Computed values

PET-OMat-S (machine-learned potential) predicts that Rh10ZnCd (I4/mmm) has a volume of the unit cell of 348.6 Å³, a number of formula units Z of 2 and a volume per atom of 14.52 Å³.
r²SCAN predicts that Zr4Co2In4Ga (P2/m) has a volume of the unit cell of 216.4 Å³ and a number of formula units Z of 1.
r²SCAN gives Sc3PtZn3Si2 (P-62m) a volume of the unit cell of 151.2 Å³ and a number of atoms in the cell of 9.
MACE-MPA-0 (machine-learned potential) gives Ni2Pt2GeSi3 (Pm) a volume of the unit cell (8 atoms) of 113.6 Å³.
PET-OMAD-S (machine-learned potential) predicts that HgAsP (R3m) has a volume of the unit cell (hexagonal axes) of 209.6 Å³ and a number of formula units Z of 3.
HSE gives ScTaP2 (P4/mmm) a volume of the unit cell (4 atoms) of 67.12 Å³.
r2SCAN+D3 predicts that Cu (Fm-3m) has a volume of the unit cell of 44.64 Å³ and a number of atoms in the cell of 4.
rev-vdW-DF2 predicts that 2H-niobium disulfide (P6_3/mmc) has a volume of the unit cell of 114.7 Å³ and a number of atoms in the cell of 6.
HSEsol predicts that Ba2BiFeS5 (Pnma) has a volume of the unit cell (Z = 4) of 936.0 Å³.
GFN1-xTB (tight binding) gives W3NbS4Se4 (P-6m2) a volume of the unit cell (Z = 1) of 211.6 Å³.
r2SCAN+rVV10 predicts that RbScSiSe4 (P2_1/m) has a volume of the unit cell of 380.1 Å³ and a number of atoms in the cell of 14.
HSE gives Cd2SeS (Pmc2_1) a volume of the unit cell of 218.0 Å³, a number of formula units Z of 2 and a volume per atom of 27.25 Å³.
SCAN gives SiO2 (silica) (I4_1/amd) a volume of the unit cell (12 atoms) of 102.2 Å³.
r²SCAN predicts that Er2AgO4 (Cmce) has a volume of the unit cell of 369.9 Å³, a number of atoms in the cell of 28 and a volume per atom of 13.21 Å³.
r²SCAN gives Pt4MgGa5 (Cm) a volume of the unit cell of 330.6 Å³ and a number of formula units Z of 2.
MACE-MPA-0 (machine-learned potential) gives Nb2FePtSn2 (I-42d) a volume of the unit cell of 453.2 Å³, a number of formula units Z of 4 and a volume per atom of 18.88 Å³.
HSE gives Nb2C (diniobium carbide) (P-3m1) a volume of the unit cell of 41.69 Å³, a number of formula units Z of 1 and a volume per atom of 13.90 Å³.
r2SCAN+U gives Li3Cu2Mg2Cr3O10 (C2/m) a volume of the unit cell (Z = 2) of 362.4 Å³.
r²SCAN predicts that Nb3Co4B7 (Cmcm) has a volume of the unit cell (Z = 4) of 514.6 Å³.
r²SCAN predicts that Th3Re5Si5 (Amm2) has a volume of the unit cell of 488.3 Å³ and a number of formula units Z of 2.
r2SCAN+rVV10 predicts that Pb3Zn3Te5Se (Cm) has a volume of the unit cell of 794.8 Å³, a number of formula units Z of 2 and a volume per atom of 33.12 Å³.
GGA-PBEsol gives CaMg2S3 (Immm) a volume of the unit cell of 229.2 Å³ and a number of atoms in the cell of 12.
GGA-PBEsol predicts that Bi2InGaO6 (P-3m1) has a volume of the unit cell (10 atoms) of 147.9 Å³ and a volume per atom of 14.79 Å³.
HSE gives MgPdO3 (R-3) a volume of the unit cell (hexagonal axes, 30 atoms) of 312.4 Å³.